Simulation summary

| Compound | Symmetry | Theory | Result |
|---|---|---|---|
| Sn₂AgScSe₄ | P1, #1 | r2SCAN | volume of the unit cell (24 atoms) 595.7 Å³; volume per atom 24.82 Å³ |
| YHSeS | Pm, #6 | r²SCAN+D3(BJ) | unit-cell volume 182.2 Å³; number of atoms in the cell 8; volume per atom 22.78 Å³ |
| Mg₄Y₃La | P4/mmm, #123 | r2SCAN | volume of the unit cell (Z = 1) 228.9 Å³ |
| Zn₄SSeTe₂ | Cm, #8 | r2SCAN | volume of the conventional unit cell 396.3 Å³; number of atoms in the cell 16 |
| AuPdSr₆Ba₂ | Fm3̄m, #225 | r2SCAN | conventional cell volume (Z = 4) 1911 Å³; volume per atom 47.78 Å³ |
| Nb₁₀Ta | C2/m, #12 | PBEsol | volume of the conventional unit cell 384.1 Å³; number of formula units Z 2 |
| LiSbO₃ (lithium antimonate) | R3̄, #148 | PBE | unit cell volume (hexagonal axes) 355.9 Å³; number of atoms in the cell 30; volume per atom 11.87 Å³ |
| La4Sc4BO11 | C2/m | r2SCAN | unit-cell volume (40 atoms) 560.8 Å³ |
| Ta₂Cu₂Se₅ | P2₁/m, #11 | r²SCAN+rVV10 | cell volume 364.1 Å³; number of formula units Z 2 |
| Al₄PtCa | Cmcm, #63 | PET-OMAD-S (machine-learned potential) | cell volume 444.3 Å³; number of formula units Z 4 |
| Ag₃Fe | Pmm2, #25 | PBEsol | volume of the conventional unit cell (Z = 1) 62.25 Å³ |
| In₅IrHf | P4/mmm, #123 | PET-MAD-S 1.6 (machine-learned potential) | volume of the conventional unit cell (7 atoms) 151.8 Å³ |
| Cu₂LaGeSi | I4mm, #107 | r2SCAN | conventional cell volume 175.4 Å³; number of formula units Z 2 |
| LiAlS₂ (lithium aluminum disulfide) | R3̄m, #166 | PET-MAD-S 1.6 (machine-learned potential) | cell volume V (hexagonal axes, Z = 3) 191.5 Å³ |
| Al₂Co₃Si₃O₁₂ | Ia3̄d, #230 | LDA | cell volume V 1438 Å³; number of formula units Z 8 |
| SrGa2S4 | I422 | HSE12 | unit cell volume 332.6 Å³; number of formula units Z 2 |
| Zr₂PbSrO₆ | P4/mmm, #123 | r2SCAN | unit cell volume 143.3 Å³; number of formula units Z 1 |
| SnMgK₂O₄ | I4̄, #82 | r2SCAN | unit cell volume (16 atoms) 269.3 Å³ |
| NiPdGe₂ | Pmn2₁, #31 | MACE-MPA-0 (machine-learned potential) | unit cell volume 121.2 Å³; number of atoms in the cell 8 |
| NbGaK₈O₈ | C2/m, #12 | SevenNet-l3i5 (machine-learned potential) | volume of the conventional unit cell (36 atoms) 740.6 Å³ |
| NbSi₃C₂Ge₂ | P3m1, #156 | rev-vdW-DF2 | unit cell volume 120.4 Å³; number of atoms in the cell 8 |
| Ru₃Ir | R3̄m, #166 | SevenNet-0 (machine-learned potential) | unit cell volume (hexagonal axes, 12 atoms) 170.7 Å³ |
| TlOI | Pmmn, #59 | HSE06+D3(BJ) | cell volume V 147.8 Å³; number of atoms in the cell 6 |
| CuSbTe₂ (copper antimony ditelluride) | Pna2₁, #33 | r²SCAN+rVV10 | cell volume V 476.0 Å³; number of atoms in the cell 16; volume per atom 29.75 Å³ |
| rock salt tin telluride | - | PET-OMAD-S (machine-learned potential) | volume of the conventional unit cell 247.8 Å³; number of atoms in the cell 8; volume per atom 30.97 Å³ |
| AlMgCsSe₃ | Cmcm, #63 | r²SCAN+rVV10 | cell volume (Z = 4) 677.0 Å³; volume per atom 28.21 Å³ |
| TlCoCrCl6 | C2 | r²SCAN+U+rVV10 | conventional cell volume (Z = 2) 470.5 Å³ |
| LiHS | Pmc21 | PBE+D3(BJ) | conventional cell volume 179.0 Å³; number of formula units Z 4; volume per atom 14.92 Å³ |
| Cu₂KICl₂ | P2₁/m, #11 | r²SCAN+rVV10 | volume of the conventional unit cell 293.3 Å³; number of atoms in the cell 12 |
| wurtzite indium antimonide | - | PET-OMAD-S (machine-learned potential) | volume of the conventional unit cell (Z = 2) 138.4 Å³ |
| Sr2HfRuO6 | C2/m | SevenNet-l3i5 (machine-learned potential) | unit cell volume 264.5 Å³; number of atoms in the cell 20; volume per atom 13.23 Å³ |
| AuGeAs | R3m, #160 | PET-OMat-S (machine-learned potential) | cell volume V (hexagonal axes) 231.1 Å³; number of formula units Z 3 |